DFT results

| compound | space group | experiment | functional | result |
|---|---|---|---|---|
| K2BaGaTaN4 | Pnna, orthorhombic | - | PBEsol | shear modulus G 24 GPa; E-modulus 62 GPa |
| Mn2Ir | Cmcm | - | r2SCAN | shear modulus G 101 GPa; E-modulus 250 GPa |
| Ta4Co5As5 | I-4, tetragonal | - | r2SCAN | shear modulus G 89.7 GPa; E-modulus 230 GPa; Poisson's ratio σ 0.28; density ρ 10.4 g/cm³; bulk modulus 176 GPa; universal anisotropy factor A_U 0.02 |
| AgPb15Zr16O48 | R3, rhombohedral | - | r2SCAN | shear modulus G 52 GPa; E-modulus 134 GPa |
| Sn3Se4 | C2/m, monoclinic | - | r2SCAN+rVV10 | shear modulus G 13.7 GPa; E-modulus 37.4 GPa; Poisson's ratio σ 0.37; density ρ 5.80 g/cm³; bulk modulus 46.1 GPa; universal anisotropy factor A_U 2.0 |
| Na3BiO(OH)4·2H2O | P-1, triclinic | - | r2SCAN+rVV10 | shear modulus G 15.7 GPa; E-modulus 40.9 GPa; Poisson's ratio σ 0.30; density ρ 3.66 g/cm³; bulk modulus 32.6 GPa; universal anisotropy factor A_U 4.0 |
| LaAsO4 | I4_1/amd, tetragonal | - | r2SCAN | shear modulus G 37 GPa; E-modulus 100 GPa |
| Hf5Zn4In | P4/mmm | - | r2SCAN | shear modulus G 44.2 GPa; E-modulus 118 GPa; Poisson's ratio σ 0.34; density ρ 11.5 g/cm³; bulk modulus 120 GPa; universal anisotropy factor A_U 3.6 |
| Ba3Sr2Pd | Immm | - | r2SCAN | shear modulus G 6.8 GPa; E-modulus 17.2 GPa; Poisson's ratio σ 0.27; density ρ 3.58 g/cm³; bulk modulus 12.3 GPa; universal anisotropy factor A_U 1.2 |
| Ba16FeGe15Si16 | R3 | - | r2SCAN | shear modulus G 31 GPa; E-modulus 78 GPa |
| Bi2NiO6 | Pnnm, orthorhombic | - | r2SCAN+U | shear modulus G 55.6 GPa; E-modulus 142 GPa; Poisson's ratio σ 0.28; density ρ 8.02 g/cm³; bulk modulus 97.4 GPa; universal anisotropy factor A_U 1.2 |
| Cu6OF11 | P1, triclinic | - | r2SCAN | shear modulus G 35.2 GPa; E-modulus 94.1 GPa; Poisson's ratio σ 0.34; density ρ 5.02 g/cm³; bulk modulus 91.6 GPa; universal anisotropy factor A_U 2.0 |
| hexagonal LiIO3 | - | shear modulus = 22.53 GPa (hexagonal, 298 K, Hill average of single-crystal elastic constants), Young's modulus = 55 GPa, Poisson's ratio = 0.23, density = 4.502 g/cm³ (305 K), bulk modulus = 33.5 GPa | r2SCAN | shear modulus G 23.8 GPa; E-modulus 58.6 GPa; Poisson's ratio σ 0.23; density ρ 4.52 g/cm³; bulk modulus 34.3 GPa; universal anisotropy factor A_U 0.53 |
| Sr3Ni2Al7 | R-3m, rhombohedral | - | r2SCAN | shear modulus G 42.9 GPa; E-modulus 105 GPa; Poisson's ratio σ 0.23; density ρ 3.87 g/cm³; bulk modulus 64.1 GPa; universal anisotropy factor A_U 0.07 |
| YMgAuGa | F-43m | - | r2SCAN | shear modulus G 28.4 GPa; E-modulus 76.2 GPa; Poisson's ratio σ 0.34; density ρ 7.75 g/cm³; bulk modulus 80.2 GPa; universal anisotropy factor A_U 0.75 |
| LaTiPt2Al | I-4m2 | - | r2SCAN | shear modulus G 28.2 GPa; E-modulus 78.9 GPa; Poisson's ratio σ 0.40; density ρ 9.99 g/cm³; bulk modulus 129 GPa; universal anisotropy factor A_U 0.13 |